Computed values

* Pb5GeO8 (space group P-1), +2% (001) biaxial strain: HSE06+BSE binding energy of the lowest direct exciton 0.413 eV, refractive index at 589 nm with excitons 2.753
* CaAgLi2F8 (space group C2/m): r2SCAN meta-GGA energy above hull 68 meV/atom, cohesive energy 3.74 eV/atom, density 3.45 g/cm³